Computed values

HSE06 hybrid DFT run on NaBi(CO3)2 (space group Pmc21) finished: ion-clamped dielectric constant = 3.21, lowest optical phonon frequency at Γ = -95 cm-1, highest Γ-point phonon frequency including LO–TO splitting = 1601 cm-1
r2SCAN meta-GGA run on Y2Sc5Cl10 (space group Cm) finished: heat of formation = -2.00 eV per atom
r2SCAN meta-GGA run on Li2Tl2In (space group I4/mmm) finished: bandwidth of hyperbolic dispersion = 0.00 eV, CIELAB chroma C*ab = 3, lightness index L* = 91, a* (+ red, − green) = -2, colour coordinate b* = -2, lowest principal plasma energy = 6.35 eV
r2SCAN meta-GGA run on CdHgS2 (space group P3m1), (10-10)-plane biaxial strain: -3.6% finished: ΔE vs. the undeformed cell = 15.72 meV atom⁻¹, average in-plane stress (σxx + σyy)/2 (tensile > 0) = -2.571 GPa
DFT (PBE) run on ScReB2 (space group Pnma) finished: heat of formation = -0.66 eV per atom
DFT (PBEsol) run on Al2PAs (space group P-4m2) finished: volume = 21.7 Å³/atom
r²SCAN+rVV10 run on Ba2NBr (space group P-3m1) finished: net magnetization = 0.00 μ_B/atom
rev-vdW-DF2 run on InAlO3 (space group R3m), (0001)-plane biaxial strain: -1.5% finished: volume = 10.9 Å³/atom